thallium tellurite (space group P2_1/c, no. 14), Pb atom occupying a Tl lattice site (Pb_Tl), 4e site (0.0, 0.23, 0.39); HSE06 hybrid DFT; (+1/−1) transition level above the valence band 2.87 eV; (+1/−1) transition level below the conduction band 0.22 eV
monoclinic hafnium oxide (space group P2_1/c, no. 14), defect pair of an Y atom occupying a Hf lattice site and an O-site vacancy (Y_Hf–V_O); PBE0 (remark: at or just beyond a band edge in HSE06); (−2/−3) triple acceptor level above the valence band 6.21 eV; (−2/−3) triple acceptor level below the conduction band 0.24 eV